We ran SevenNet-l3i5 (machine-learned potential) on TaTiSi$_3$C$_5$ [Cm, #8] and found that its unit cell volume is 232.4 Å³ and its number of formula units Z is 2. We ran SevenNet-0 (machine-learned potential) on ZrNbO$_4$ (zirconium niobium oxide) [P$\bar{4}$m2, #115] and found that its unit cell volume (Z = 1) is 68.45 Å³. We ran PBEsol on Ba$_2$Zn$_3$CdO$_6$ (barium zinc cadmium oxide) [C2, #5] and found that its unit cell volume is 330.7 Å³, its number of atoms in the cell is 24 and its volume per atom is 13.78 Å³. We ran PET-OMAD-S (machine-learned potential) on Pb$_2$SeTe [C2/m, #12] and found that its unit cell volume is 741.4 Å³, its number of formula units Z is 6 and its volume per atom is 30.89 Å³. When ScGa$_2$CrO$_6$ (scandium gallium chromium oxide) [R3, #146] is calculated with r²SCAN, the unit cell volume (hexagonal axes, 30 atoms) is 305.8 Å³ and the volume per atom is 10.19 Å³. We ran r²SCAN on UCoGa5 [P4/mmm] and found that its unit cell volume (Z = 1) is 117.0 Å³. When BeP2O6 [I-42d] is calculated with PBE, the unit cell volume is 465.1 Å³ and the number of formula units Z is 4. When intermetallic RuGa$_2$Al [P4$_2$/mnm, #136] is calculated with r²SCAN, the unit cell volume is 278.9 Å³ and the number of atoms in the cell is 16.